r²SCAN run on TiGe2 (I4/mmm) finished: unit-cell volume = 96.34 Å³, number of atoms in the cell = 6
r²SCAN+rVV10 run on Ti2Pd2Pt (Cmcm, no. 63) finished: conventional cell volume = 304.0 Å³, number of formula units Z = 4, volume per atom = 15.20 Å³
r²SCAN run on PdPaS3 (P21/c, no. 14) finished: unit-cell volume = 446.4 Å³, number of formula units Z = 4, volume per atom = 22.32 Å³
r²SCAN run on TiPdPb (I-4c2) finished: cell volume V = 958.6 Å³, number of formula units Z = 16
mBEEF run on TiMnCoSn (F-43m, no. 216) finished: unit cell volume (Z = 4) = 217.4 Å³, volume per atom = 13.59 Å³
OFR2 run on SrCaY4O8 (F-43m, no. 216) finished: cell volume V (56 atoms) = 895.6 Å³
GGA-PBE run on zinc-blende GaP (F-43m) finished: unit cell volume (Z = 4) = 166.7 Å³, volume per atom = 20.84 Å³
HSE06+D3(BJ) run on rhombohedral Sb (R-3m, no. 166) finished: volume of the conventional unit cell (hexagonal axes, 6 atoms) = 170.8 Å³
PET-OMAD-S (machine-learned potential) run on Ba6Sr8Ca (R-3) finished: cell volume (hexagonal axes) = 2463 Å³, number of formula units Z = 3
GGA-PBE run on InAlNSb (P3m1, no. 156) finished: unit-cell volume (4 atoms) = 90.64 Å³
WC run on RbCdBiBr6 (P312) (remark: doubtful: it relaxed to a cell whose proportions differ from the given one's by over 8%) finished: cell volume V (9 atoms) = 320.5 Å³, volume per atom = 35.61 Å³
r²SCAN run on NiPt3 (P63/mmc, no. 194) finished: volume of the unit cell = 115.8 Å³, number of atoms in the cell = 8
GGA-PBE run on gamma′-Fe4C finished: unit cell volume = 53.38 Å³, number of formula units Z = 1
r²SCAN run on WNi4 (I4/mmm, no. 139) finished: volume of the unit cell (Z = 2) = 116.5 Å³
GGA-PBEsol run on Ca2MgS3 (Cc, no. 9) finished: volume of the unit cell (Z = 4) = 657.7 Å³
r²SCAN run on Cs2NaYH6 (Fm-3m) finished: cell volume (40 atoms) = 791.6 Å³
r²SCAN run on Eu2MoO4S2 (I-42m, no. 121) finished: volume of the conventional unit cell (18 atoms) = 356.6 Å³
GGA-PBEsol run on Cr2TiVN4 (Cm, no. 8) finished: unit cell volume = 276.5 Å³, number of formula units Z = 4, volume per atom = 8.640 Å³
r²SCAN+D4 run on heazlewoodite (Ni3S2) finished: volume of the conventional unit cell (hexagonal axes) = 195.2 Å³, number of atoms in the cell = 15
PBE+D3(BJ) run on ZrPCl (P3m1, no. 156) finished: volume of the conventional unit cell (3 atoms) = 68.76 Å³
r²SCAN+D3(BJ) run on TiNbSe4 (P2/m, no. 10) finished: conventional cell volume (6 atoms) = 130.7 Å³, volume per atom = 21.79 Å³
r²SCAN run on Al (Im-3m) finished: unit cell volume (2 atoms) = 32.38 Å³
GGA-PBEsol run on antifluorite Na2S finished: cell volume V (12 atoms) = 275.8 Å³, volume per atom = 22.99 Å³
GGA-PBEsol run on Cd2STe (P3m1, no. 156) finished: unit-cell volume = 233.5 Å³, number of formula units Z = 2